DFT results

crystal & symmetry & theory & result \\
\hline
Pb4SnS5 & C2/m & DFT-HSE06 & unit cell volume 523.7 Å³; number of atoms in the cell 20; volume per atom 26.18 Å³ \\
Ni$_{2}$Fe$_{3}$Sb$_{4}$ & P4$_{2}$/m & DFT-r2SCAN & unit cell volume 330.8 Å³; number of formula units Z 2 \\
TaSc$_{2}$AsO$_{8}$ & Cmmm & HISS & cell volume V 263.8 Å³; number of atoms in the cell 24; volume per atom 10.99 Å³ \\
WMoCuAl5 & P4/mmm & DFT-r2SCAN & cell volume V (8 atoms) 115.8 Å³; volume per atom 14.47 Å³ \\
GaZrSc & P4/nmm & HISS & unit-cell volume (6 atoms) 124.3 Å³ \\
Ti$_{2}$CaSrO$_{6}$ & R3 & MS-B86bl & cell volume V (hexagonal axes) 391.5 Å³; number of formula units Z 3 \\
CdAg & P$\bar{6}$m2 & DFT-PBEsol & volume of the unit cell (Z = 1) 36.50 Å³ \\
V$_{4}$Bi$_{3}$YO$_{16}$ & C222 & DFT-r2SCAN & unit cell volume (48 atoms) 675.4 Å³; volume per atom 14.07 Å³ \\
AgAu$_{4}$La & F$\bar{4}$3m & DFT-PBEsol & unit cell volume (Z = 4) 475.5 Å³ \\
TiS & P$\bar{6}$m2 & MACE-MPA-0 (machine-learned potential) & unit cell volume 29.93 Å³; number of atoms in the cell 2 \\
Sn2GeSi & R3m & revPBE & conventional cell volume (hexagonal axes) 355.5 Å³; number of formula units Z 3; volume per atom 29.63 Å³ \\
Sb1 Si1 Te3 & R3̄ & DFT-r2SCAN & cell volume V (hexagonal axes) 1024 Å³; number of formula units Z 6; volume per atom 34.15 Å³ \\
ScSr$_{2}$O$_{3}$F & P4/nmm & DFT-r2SCAN & conventional cell volume (14 atoms) 210.6 Å³; volume per atom 15.04 Å³ \\
Pb2SeTe & Pm & MACE-MPA-0 (machine-learned potential) & cell volume 394.1 Å³; number of formula units Z 3; volume per atom 32.84 Å³ \\
Ag2Zn4AlGaSe8 & Amm2 & optPBE-vdW & unit cell volume 795.8 Å³; number of formula units Z 2; volume per atom 24.87 Å³ \\
MgSiSb2 & P3m1 & DFT-r2SCAN & volume of the conventional unit cell (4 atoms) 123.3 Å³ \\
TiRh$_{2}$Te$_{4}$ & C2/m & r²SCAN+rVV10 & volume of the conventional unit cell (Z = 2) 326.6 Å³; volume per atom 23.33 Å³ \\
Ga$_{2}$Te$_{2}$Se & Imm2 & r²SCAN+rVV10 & unit cell volume 293.3 Å³; number of formula units Z 2 \\
Zn$_{2}$HgCdSe$_{4}$ & Pm & DFT-PBEsol & cell volume V 203.1 Å³; number of atoms in the cell 8; volume per atom 25.39 Å³ \\
Zr$_{2}$GeSi$_{3}$N$_{8}$ & C2/m & MACE-MPA-0 (machine-learned potential) & volume of the conventional unit cell 299.2 Å³; number of formula units Z 2 \\
Co4Ni15Ir & P4/mmm & DFT-r2SCAN & cell volume V (Z = 1) 217.0 Å³; volume per atom 10.85 Å³ \\
Sc$_{8}$Te$_{3}$Se$_{5}$ & Imm2 & DFT-r2SCAN & unit cell volume 717.5 Å³; number of atoms in the cell 32 \\
HgCdSe$_{2}$ & I$\bar{4}$2d & DFT-r2SCAN & conventional cell volume 468.7 Å³; number of formula units Z 4; volume per atom 29.29 Å³ \\
Ti$_{7}$C & R3m & DFT-r2SCAN & volume of the unit cell (hexagonal axes, 24 atoms) 380.4 Å³ \\
Mg$_{2}$GeSiO$_{6}$ & R3 & MACE-MPA-0+D3(BJ) (machine-learned potential) & unit cell volume (hexagonal axes) 280.1 Å³; number of formula units Z 3 \\
CsCl-type LuHg & Pm-3m & DFT-r2SCAN & volume of the unit cell 47.66 Å³; number of formula units Z 1 \\
CoCr & P4/mmm & DFT-PBE & unit-cell volume 21.72 Å³; number of atoms in the cell 2 \\
MgCdHg2Se4 & P3m1 & DFT-r2SCAN & unit cell volume (8 atoms) 228.6 Å³; volume per atom 28.57 Å³ \\
IrPdCoFe$_{3}$ & P3m1 & DFT-PBEsol & cell volume 74.67 Å³; number of formula units Z 1 \\
wurtzite InSb & - & DFT-PBE & unit-cell volume 144.9 Å³; number of atoms in the cell 4 \\
InCa$_{8}$N$_{4}$ & R$\bar{3}$m & DFT-r2SCAN & unit-cell volume (hexagonal axes) 1017 Å³; number of formula units Z 3 \\
Cd$_{2}$BaRb$_{2}$Se$_{4}$ & C2/m & DFT-r2SCAN & unit cell volume 614.2 Å³; number of formula units Z 2; volume per atom 34.12 Å³ \\